Q: What does r2SCAN+U give for the (11-1) surface of monoclinic Ca2NbMoO6 in C2/m (outermost layer CaO, subsurface CaO, from the bulk band edges)?
A: The surface electron affinity (EA) is 1.16 eV.

Q: What does DFT-r2SCAN give for the (011) surface of K4P2S6·4H2O in P21/c (ending in H over O, from the bulk band edges)?
A: The surface electron affinity (EA) is 1.15 eV.

Q: What does r2SCAN+U give for the (101) surface of tetragonal CrMoO4F in P4/nmm (outermost layer a half-occupied layer of Cr2O4, subsurface Mo, from the bulk band edges)?
A: The surface electron affinity (EA) is 3.80 eV.

Q: What does DFT-HSE06 give for a two-dimensional structure of hexagonal ZIS in P6_3mc (N = 2 layers) (remark: doubtful: the k-points may have missed a band edge, or a crossing of bands)?
A: The surface electron affinity (EA) is 7.06 eV.

Task: estimate the DFT-HSE06 result for the (010) surface of orthorhombic Sr5In2P6 in Pbam (outermost layer a half-occupied layer of Sr, subsurface Sr and P, from the bulk band edges).
Answer: surface electron affinity (EA) 1.74 eV

Task: estimate the DFT-r2SCAN result for the (11-20) surface of Ca4PtO6 in R-3c (ending in Ca2O2 over Ca, from the bulk band edges).
Answer: surface electron affinity (EA) 1.18 eV

Q: What does DFT-HSE06 give for the (111) surface of monoclinic BaCaFeF7 in P2/c (outermost layer F, subsurface 3 F, from the bulk band edges)?
A: The surface electron affinity (EA) is 4.00 eV.

Q: What does DFT-HSE06 give for the (11-1) surface of monoclinic Mg2Cd2Te3Se in C2 (outermost layer CdTe, subsurface Te, from the bulk band edges)?
A: The surface electron affinity (EA) is 4.01 eV.